{"compound": "Zn₅Cu₄La₂", "space_group": "Fmmm, No. 69", "method": "r²SCAN", "formation enthalpy [eV/atom]": -0.28}
{"compound": "cubic HoTl(100)/trigonal Tm₂O₂S(011̄1)", "method": "r2SCAN+rVV10 with HSE06 band edges", "remark": "this method failed a lab check: a barrier's change between two metals on one substrate; 4f levels left out", "n-type barrier height [eV]": 0.85, "p-type barrier height [eV]": 3.29}
{"compound": "(111)-oriented half-Heusler SnPtTh surface", "system": "outermost layer Sn, subsurface Pt, from the bulk band edges", "method": "r²SCAN", "conduction band minimum below the vacuum level [eV]": 3.88}
{"compound": "Cr₂ZnSe₂S₂", "space_group": "F4̄3m, No. 216", "method": "r²SCAN", "mean atoms-in-molecules (AIM) charge on Zn [e]": 0.91, "mean atoms-in-molecules (AIM) charge on Cr [e]": 1.36, "mean atoms-in-molecules (AIM) charge on Se [e]": -0.81, "mean atoms-in-molecules (AIM) charge on S [e]": -1.00}
{"compound": "RuBaO₄Cl", "space_group": "P1̄, No. 2", "method": "r2SCAN shifted to the HSE06 gap", "zero-frequency electronic refractive index": 1.99, "high-frequency dielectric constant ε_∞": 3.97, "n at 589 nm": 1.84, "optical anisotropy Δn in the long-wavelength limit": 0.128, "birefringence at a wavelength of 589 nm": 0.388, "direct optical absorption onset E_onset at 1 μm⁻¹ [eV]": 1.62}
{"compound": "rubidium monouranate", "space_group": "I4/mmm, No. 139", "method": "GGA-PBEsol", "static dielectric constant": 11.9}
{"compound": "CoCuF₆", "space_group": "C2/m, No. 12", "method": "r2SCAN+U+rVV10", "formation enthalpy [eV/atom]": -1.85}
{"compound": "Hg2Zn3SSe4", "space_group": "R3m", "method": "PET-OMAD-S (machine-learned potential)", "stiffness matrix element C44 [GPa]": 16.95, "Poisson's ratio (Hill)": 0.344, "polycrystalline longitudinal elastic wave velocity v_l [km/s]": 3.611, "polycrystalline transverse sound velocity [km/s]": 1.760, "Debye temperature from elastic constants [K]": 203.7}
{"compound": "ordered Mg₀.₅Hg₀.₅SnP₂", "space_group": "I4̄, No. 82", "method": "G₀W₀@r2SCAN", "bandgap calculated with G0W0 [eV]": 1.38}
{"compound": "In₃IrRhTi₃", "space_group": "P6̄, No. 174", "method": "r²SCAN", "bulk elastic modulus [GPa]": 142}
{"compound": "TaMo3S7Te", "space_group": "P3m1", "system": "+4.5% shear strain between [11-20] and [1-100]", "method": "r2SCAN+D3(BJ)", "D(E) averaged from about 0.4 eV below to about 0.4 eV above E_F [states/eV per atom]": 0.220, "strain energy E_s [meV/atom]": 9.405, "tangential stress [GPa]": 3.492}
{"compound": "α-tungsten silicide", "system": "Si 2p3/2 core electrons", "method": "HSE", "remark": "The crystal has few states at the Fermi level, so the lifted electron may raise that level in the supercell, and the energy with it. In r2SCAN such crystals' lines lay up to 0.8 eV above those with the electron taken out", "core-electron binding energy (CEBE) measured from the Fermi level [eV]": 100.01}
{"compound": "MgBaOS", "space_group": "P6₃mc, No. 186", "system": "same cell size and shape as BaCdOS", "method": "PBEsol+U", "softest optical mode frequency at q = 0 (negative if unstable) [1/cm]": 46.00, "relative permittivity ε_r (electronic contribution, averaged over directions)": 4.135, "isotropically averaged refractive index n(λ → ∞)": 2.033, "Δn (n_e − n_o)": -0.096}
{"compound": "silver(I) selenate", "space_group": "I4̄2m, No. 121", "method": "r²SCAN", "shortest Se–O distance [Å]": 1.66, "shortest Ag–O distance [Å]": 2.37}
{"compound": "Au₅Pt", "space_group": "Cmmm, No. 65", "method": "EAM (force field)", "softest optical mode frequency at q = 0 (negative if unstable) [1/cm]": 65.09}
{"compound": "Al₃ZnLa₆", "space_group": "P2₁/m, No. 11", "method": "r²SCAN", "elastic constant C46 [GPa]": 13.0}
{"compound": "Al₁₂LaO₁₉", "space_group": "P6₃mc, No. 186", "method": "r²SCAN", "m(La) [μB]": 0.33}
{"compound": "(010)-oriented InCd₂CuSe₄ surface", "space_group": "Cm, No. 8", "method": "r2SCAN+rVV10", "surface formation energy [J m-2]": 0.46}
{"compound": "Rb2CuF6", "space_group": "I4/mmm", "method": "r²SCAN", "in-plane (ab) electron effective mass [m0]": 10, "electron effective mass along the c axis [m0]": 5.9}
{"compound": "double perovskite ReLuBa₂O₆", "method": "r²SCAN", "Re spin moment magnitude (with SOC) [μB]": 0.84}
{"compound": "amorphous Hf44Al30Ta26 oxide", "method": "r2SCAN with HSE06's shift", "remark": "a learned potential made the glass", "theoretical Tauc gap [eV]": 4.823, "refractive index n at λ = 633 nm": 2.013}
{"compound": "Cu7Se4", "space_group": "R-3m", "method": "PET-MAD corrected by r2SCAN, by classical dynamics", "activation energy of copper self-diffusion in the defect-free crystal from molecular dynamics with a DFT-corrected interatomic potential [eV]": 0.21, "log Cu tracer diffusivity (or upper bound) in the defect-free crystal at 600 K [log₁₀ of cm²/s]": -5.13}
{"compound": "orthorhombic silicon(IV) sulfide", "space_group": "Ibam, No. 72", "method": "r2SCAN+rVV10", "bulk elastic modulus [GPa]": 17}
{"compound": "SnRaTeO₆", "space_group": "P312, No. 149", "method": "r²SCAN", "shortest Te–O distance [Å]": 1.94, "shortest Sn–O distance [Å]": 2.07, "shortest Ra–O distance [Å]": 2.79}
{"compound": "SnGa₂BeAs₄", "space_group": "I4̄2m, No. 121", "method": "r²SCAN", "total magnetic moment per atom [μB per atom]": 0.00}
{"compound": "Pd6Al5", "space_group": "Immm", "system": "(001) surface, 12.9 Å film", "method": "HISS", "theoretical energy band gap [eV]": 0.00}
{"compound": "(111)-oriented CuNbGe surface", "space_group": "P4/nmm, No. 129", "method": "r²SCAN", "electron work function [eV]": 4.72}
{"compound": "RhMo₂S₂Se₄", "space_group": "P3m1, No. 156", "method": "PBEsol+DMFT", "largest long-lived d-shell local moment in the paramagnetic state [μB]": 0.118, "max. instantaneous d moment [μB]": 1.774, "effective mass enhancement": 1.115}
{"compound": "CoRhTeO6", "space_group": "P-31c", "method": "r2SCAN+U", "shortest Te–O distance [Å]": 1.94, "shortest Rh–O distance [Å]": 1.99, "shortest Co–O distance [Å]": 2.12}
{"compound": "CuCo₇Ta₃W", "space_group": "P3m1, No. 156", "method": "r²SCAN", "total magnetic moment per atom [μB per atom]": 0.87}
{"compound": "Sn₃Pd₄Y", "space_group": "Pm, No. 6", "method": "r²SCAN", "interband contribution to ε_2 at 3 eV": 9.8, "interband contribution to ε_2 at 5 eV": 7.9}
{"compound": "ordered CdSn₀.₅Si₀.₅P₂", "space_group": "I4̄, No. 82", "system": "Al_{Sn} defect, in the growth limit that most favours this defect", "method": "r2SCAN with HSE06 band edges", "formation energy with the Fermi level at midgap [eV]": 0.12}